compound, symmetry, system, method, result
ZrSeTe, P63mc, "sheet, 5 layers", LDA, electronic DOS in a window of about ±0.2 eV centered on the Fermi energy 0.242 states/eV per atom
TaGe, Cmcm, using the HfGe cell parameters, MS-B86bl, electronic DOS in a window of about ±0.2 eV centered on the Fermi energy 0.683 states/eV per atom
CuCaAsF, P4/nmm, +1% [100] uniaxial strain, r2SCAN+D3(BJ), electronic DOS in a window of about ±0.2 eV centered on the Fermi energy 0.421 states/eV per atom; energy relative to the unstrained structure 0.566 meV/atom; uniaxial stress (tension positive) 0.480 GPa
V5Mo2, I4/mmm, -, AM05, electronic DOS in a window of about ±0.2 eV centered on the Fermi energy 1.224 states/eV per atom
Ni₂ScSi₂, I4/mmm, -, LDA, electronic DOS in a window of about ±0.2 eV centered on the Fermi energy 0.692 states/eV per atom
1T-niobium(IV) selenide, -, +1.2% [11̄00] uniaxial strain, rVV10, electronic DOS in a window of about ±0.2 eV centered on the Fermi energy 0.659 states/eV per atom; mean Fermi speed 4.191 10⁵ m/s; energy relative to the unstrained structure 1.077 meV/atom; uniaxial stress (tension positive) 1.210 GPa
GaFeZr₄ (110), P4/mcc, 4.6 Å thick film, N12, electronic DOS in a window of about ±0.2 eV centered on the Fermi energy 1.338 states/eV per atom
NiAs-type beryllium telluride, -, -, rSCAN, electronic DOS in a window of about ±0.2 eV centered on the Fermi energy 0.143 states/eV per atom
ZnSnS₂, -, "two-dimensional crystal, untwisted bilayer, S facing a hollow of the other layer", HSE, electronic DOS in a window of about ±0.2 eV centered on the Fermi energy 0.184 states/eV per atom
SnCoTi (100), Pnma, 12.4 Å thick film, r2SCAN+rVV10, electronic DOS in a window of about ±0.2 eV centered on the Fermi energy 0.576 states/eV per atom
InAg₂, Pmmn, -, AM05+SOC, electronic DOS in a window of about ±0.2 eV centered on the Fermi energy 0.256 states/eV per atom
Al₃Co₄Ti₂, P3̄m1, -, HSE, electronic DOS in a window of about ±0.2 eV centered on the Fermi energy 0.207 states/eV per atom; spin polarization around the Fermi energy 98.20 %; largest on-site spin moment 1.693 μB